{"compound": "BaMg3Se4", "space_group": "P63/mmc", "method": "MACE-MPA-0 (machine-learned potential)", "lowest q = 0 optical phonon frequency ν_opt (minus sign if imaginary) [cm-1]": 29.75}
{"compound": "AuHf15C8N8", "space_group": "P1, No. 1", "system": "(010) slab", "method": "r2SCAN", "surface energy σ [J m⁻²]": 1.86}
{"compound": "MoW2Se4Te2", "space_group": "P3m1, No. 156", "system": "biaxial ε∥ = +0.75%, (0001) plane", "method": "SCAN", "reciprocal of the direction-averaged inverse hole effective mass [m_e]": 0.778}
{"compound": "Al2Ru", "space_group": "I4/mmm, No. 139", "system": "biaxial ε∥ = +0.75%, (100) plane", "method": "r2SCAN", "E(ε) − E(0) [meV atom⁻¹]": 1.614, "direction-averaged in-plane stress σip (positive for tension) [GPa]": 2.602}
{"compound": "P42/mnm IrO2(100) on P-421m BaS3(100), fit 3", "method": "r²SCAN+rVV10", "remark": "this method failed a lab check: work of separation", "interfacial work of separation [J m⁻²]": 1.64}
{"compound": "SnInNi3Se2", "space_group": "R-3m, No. 166", "method": "r2SCAN", "DOS at the Fermi level (SOC included) [per eV per atom]": 0.50}
{"compound": "HfNb3N4", "space_group": "Pmmm", "method": "PBEsol", "average volume per atom [Å³/atom]": 10.7}
{"compound": "Ba2B10O17", "space_group": "P-1, No. 2", "system": "neutral barium-site vacancy, 2i site at (0.23, 0.48, 0.21), Ba-rich conditions", "method": "r2SCAN", "unrelaxed defect formation energy [eV]": 12.21, "ΔM_tot [μ_B]": 2}
{"compound": "Ti4HfN4", "space_group": "I4/m, No. 87", "method": "r2SCAN", "EFG Vzz (Hf) [×10²¹ V/m²]": 32.6, "η of the EFG at Hf": 0.00, "absolute value of eQV_zz/h at the hafnium nucleus [MHz]": 2655, "highest ν_NQR(Hf) [MHz]": 569, "EFG Vzz (Ti) [×10²¹ V/m²]": -0.99, "η of the EFG at Ti": 0.60}
{"compound": "UCsO3Cl", "space_group": "P2_1/m, No. 11", "method": "r2SCAN", "conduction-band Fröhlich electron–phonon coupling constant": 29.7, "Frohlich coupling strength for holes": 12.1, "mean energy of the longitudinal polar phonons [meV]": 36}
{"compound": "Pd3Fe", "space_group": "I4/mmm, No. 139", "system": "(100) slab, film 3.8 angstroms in thickness", "method": "r2SCAN", "WF [eV]": 4.63}
{"compound": "Cd2MgS3", "space_group": "Imm2, No. 44", "system": "nitrogen dopant on a sulfur site, 2b site (0, 0.5, 0.27)", "method": "r²SCAN with HSE06 band edges", "remark": "further charges may be stable", "emission bandwidth at 300 K for electron capture by a center of charge 0 [eV]": 0.42}
{"compound": "Gd2GeO5", "space_group": "P21/c", "system": "at 600 K", "method": "r2SCAN", "cubic-to-harmonic force ratio in percent at classical thermal displacements": 21, "% of heat-carrying phonon scattering from 4ph processes": 19, "percentage contribution of tunneling to thermal conductivity": 45}
{"compound": "Al2GaCu3Se6", "space_group": "C2, No. 5", "method": "r2SCAN", "thermal expansion contribution to the band gap temperature coefficient at 300 K [meV/K]": -0.13, "zero-point lattice expansion (ZPLE) contribution to the band gap ZPR [meV]": -26, "implicit (lattice dilation) shift of Eg at 300 K from its static-lattice value [meV]": -48}
{"compound": "Al2CS", "space_group": "P-4m2, No. 115", "system": "boron dopant on a carbon site, growth conditions most conducive to defect formation", "method": "r²SCAN with HSE06 band edges", "remark": "further charges may be stable", "defect formation enthalpy with the Fermi energy at midgap [eV]": 1.78}
{"compound": "ordered Ba0.5Sr0.5TiSn2O6", "space_group": "I4mm, No. 107", "method": "r2SCAN", "reciprocal of the direction-averaged inverse hole effective mass [m_e]": 0.917}